BaNbIr6Si4 (P6/mmm); MACE-MPA-0 (machine-learned potential); cell volume V 197.9 Å³; number of atoms in the cell 12
Tl2AgCuI4 (I-42m); r²SCAN; cell volume V (16 atoms) 531.8 Å³
SnGeC3 (R3m); PBEsol; cell volume V (hexagonal axes) 373.3 Å³; number of formula units Z 6
Ca3Zn3Bi2SbH3 (R3); PET-MAD-S 1.6+D3(BJ) (machine-learned potential); cell volume V (hexagonal axes, Z = 3) 710.9 Å³; volume per atom 19.75 Å³
CsNdO2 (R-3m); HSE06; cell volume V (hexagonal axes, 12 atoms) 240.3 Å³
Al2Zr2O7 (Fd-3m); r²SCAN; cell volume V 970.4 Å³; number of formula units Z 8
Cs3ZnBr5 (I4/mcm); r2SCAN+rVV10; cell volume V (36 atoms) 1356 Å³
NiIn4AuSn4 (C2); PET-OMat-S (machine-learned potential); cell volume V (20 atoms) 488.0 Å³